- Pt3AlNi4 (Pmm2): PBEsol+DMFT electronic specific heat coefficient Cel/T 68.688 mJ/(mol K²)
- Ti7Fe4Co2 (C2/m): PBEsol+DMFT electronic specific heat coefficient Cel/T 66.43 mJ/(mol K²)
- Mo3Co3Cu (R3m), pressure: 12 GPa: PBEsol+DMFT electronic specific heat coefficient Cel/T 26.166 mJ/(mol K²)
- VCrIr3Mn3 (P-6m2): PBEsol+DMFT electronic specific heat coefficient Cel/T 40.136 mJ/(mol K²)
- RhPt4, (110) thin film, ~9 Å thick ({210} of the parent cubic lattice), outermost Pt replaced by Co: PBEsol+DMFT electronic specific heat coefficient Cel/T 107.15 mJ/(mol K²)
- NbVS2Se2 (P-3m1): PBEsol+DMFT electronic specific heat coefficient Cel/T 16.896 mJ/(mol K²)
- Cr5Ir (P4/mmm), pressure: 8 GPa: PBEsol+DMFT electronic specific heat coefficient Cel/T 18.444 mJ/(mol K²)
- L12 VRh3: PBEsol+DMFT electronic specific heat coefficient Cel/T 6.428 mJ/(mol K²)
- Co5NiSn6 (Cmmm): PBEsol+DMFT electronic specific heat coefficient Cel/T 49.72 mJ/(mol K²)
- NiBi4 (P4/nbm): PBEsol+DMFT (remark: doubtful: the k-mesh, or the interpolation on it, may be too coarse) electronic specific heat coefficient Cel/T 9.040 mJ/(mol K²)
- tetragonal CrB (100) surface, slab thickness = 4.3 Å: PBEsol+DMFT electronic specific heat coefficient Cel/T 16.858 mJ/(mol K²)
- GdCoGa2 (Cmmm): PBEsol+DMFT electronic specific heat coefficient Cel/T 9.132 mJ/(mol K²)
- Ta7Mo (P4/mmm), -1% biaxial strain in the (001) plane: PBEsol+DMFT electronic specific heat coefficient Cel/T 22.408 mJ/(mol K²)
- Ti3Au5 (P4/mmm): PBEsol+DMFT electronic specific heat coefficient Cel/T 25.952 mJ/(mol K²)
- Sr2Ni2As2N (C2/m), ε_[001] = +1%, uniaxial: PBEsol+DMFT electronic specific heat coefficient Cel/T 11.438 mJ/(mol K²)
- ErCoC (P42/mmc), +1.6% uniaxial strain along [100], other dimensions held: PBEsol+DMFT electronic specific heat coefficient Cel/T 16.110 mJ/(mol K²)
- HfTaNbC3 (Imm2), ε_[100] = -1.5%, uniaxial: PBEsol+DMFT electronic specific heat coefficient Cel/T 4.392 mJ/(mol K²)
- Rh5GaP (P4/mmm): PBEsol+DMFT electronic specific heat coefficient Cel/T 13.265 mJ/(mol K²)
- TiW2 (I4/mmm), (001) surface, 9.5 Å film: PBEsol+DMFT electronic specific heat coefficient Cel/T 14.601 mJ/(mol K²)
- Co2Pt4AuCu (P4mm), (110) plane strained biaxially by -1.5%: PBEsol+DMFT electronic specific heat coefficient Cel/T 106.88 mJ/(mol K²)
- Cr4Ru (I4/m), (100) plane strained biaxially by -3%: PBEsol+DMFT electronic specific heat coefficient Cel/T 17.430 mJ/(mol K²)
- TiCoP (Pnma): PBEsol+DMFT electronic specific heat coefficient Cel/T 1.419 mJ/(mol K²)
- CrMoB4 (P6/mmm): PBEsol+DMFT electronic specific heat coefficient Cel/T 26.424 mJ/(mol K²)
- ordered Mn2Ga0.5Al0.5 (Cmmm): PBEsol+DMFT electronic specific heat coefficient Cel/T 11.295 mJ/(mol K²)
- ScVSb, (001) thin film, ≈13-Å-thick layer, indices in the ordered crystal's lattice basis: PBEsol+DMFT electronic specific heat coefficient Cel/T 9.510 mJ/(mol K²)
- Ba2TiTaO6 (P4/mmm): PBEsol+DMFT electronic specific heat coefficient Cel/T 8.17 mJ/(mol K²)
- TiTa7 (P4/mmm): PBEsol+DMFT electronic specific heat coefficient Cel/T 31.088 mJ/(mol K²)
- NbNi2Te2Se (P21/m): PBEsol+DMFT electronic specific heat coefficient Cel/T 8.298 mJ/(mol K²)
- IrCo4 (C2/m): PBEsol+DMFT electronic specific heat coefficient Cel/T 50.75 mJ/(mol K²)
- RuCuAl2 (Cmme): PBEsol+DMFT electronic specific heat coefficient Cel/T 5.788 mJ/(mol K²)
- ordered Ti3Mo0.5W0.5Co2 (I4/mmm): PBEsol+DMFT electronic specific heat coefficient Cel/T 17.544 mJ/(mol K²)
- VWB4 (Pmma), 2 + 2 superlattice: PBEsol+DMFT electronic specific heat coefficient Cel/T 7.530 mJ/(mol K²)